| formula | space group | theory | result |
|---|---|---|---|
| NaNbS$_2$ | P6$_3$/mmc, no. 194 | optB88-vdW | mean electron effective mass 0.56 electron masses |
| Ba$_2$ZrSi$_2$O$_8$ | P4bm, no. 100 | PBEsol | net magnetic moment 0.0 μB per atom |